Calculations on Al₃PS₃ (Pc) with PBEsol yield a change of the gap with temperature near 300 K at a fixed lattice of -0.773 meV/K, an electronic permittivity in PBEsol of 5.8, a static permittivity in PBEsol of 8.6 and a mean energy of the polar phonons in PBEsol of 45 meV.